Computed values

According to PET-OMat-S (machine-learned potential), monoclinic Sn3SiO8 [P2/m, #10] has a cell volume V (12 atoms) of 137.0 Å³.